{"formula": "rock-salt ThC", "sg": "Fm-3m", "xc": "r²SCAN", "cell volume (Z = 4) [Å³]": 154.3, "volume per atom [Å³]": 19.29}
{"formula": "FePt2Ni", "sg": "P4/mmm", "xc": "HSE06", "cell volume (4 atoms) [Å³]": 55.11, "volume per atom [Å³]": 13.78}
{"formula": "monoclinic CsAsBr4", "sg": "#12", "xc": "r2SCAN+rVV10", "cell volume (Z = 4) [Å³]": 843.8, "volume per atom [Å³]": 35.16}
{"formula": "GeSiC", "sg": "P3m1", "xc": "r2SCAN-L", "cell volume [Å³]": 84.99, "number of formula units Z": 2}
{"formula": "hcp elemental barium", "sg": "#194", "xc": "PET-OMAD-S (machine-learned potential)", "cell volume (2 atoms) [Å³]": 116.7}
{"formula": "PdSi", "sg": "P213", "xc": "PET-OMAD-S (machine-learned potential)", "cell volume [Å³]": 111.3, "number of formula units Z": 4, "volume per atom [Å³]": 13.92}
{"formula": "monoclinic Mg3Zn3S4Se2", "sg": "#8", "xc": "GGA-PBEsol", "cell volume [Å³]": 453.1, "number of formula units Z": 2}
{"formula": "trigonal Ni9InSb2", "sg": "#164", "xc": "BEEF-vdW", "cell volume [Å³]": 158.0, "number of formula units Z": 1}
{"formula": "trigonal ordered AlSe0.25S0.75", "sg": "#156", "xc": "PET-OMAD-S+D3(BJ) (machine-learned potential)", "cell volume (8 atoms) [Å³]": 169.7}
{"formula": "monoclinic ZnZrN2", "sg": "#14", "xc": "GGA-PBE", "cell volume [Å³]": 202.4, "number of formula units Z": 4}
{"formula": "tetragonal Sc5Co4Cu", "sg": "#123", "xc": "r²SCAN", "cell volume (10 atoms) [Å³]": 153.1}
{"formula": "orthorhombic Sr5Cd2Sb5F", "sg": "#63", "xc": "r2SCAN+rVV10", "cell volume [Å³]": 1556, "number of formula units Z": 4, "volume per atom [Å³]": 29.93}
{"formula": "monoclinic digallium trisulfide", "xc": "PET-OMAD-S (machine-learned potential)", "cell volume (Z = 4) [Å³]": 426.6, "volume per atom [Å³]": 21.33}
{"formula": "IrCo3Ni", "sg": "Cm", "xc": "HSEsol", "cell volume [Å³]": 121.5, "number of formula units Z": 2}
{"formula": "hexagonal CaAgAs", "sg": "#187", "xc": "GGA-PBEsol", "cell volume [Å³]": 67.11, "number of formula units Z": 1, "volume per atom [Å³]": 22.37}
{"formula": "Zn2AsI", "sg": "R-3m", "xc": "GGA-PBE", "cell volume (hexagonal axes) [Å³]": 279.1, "number of atoms in the cell": 12}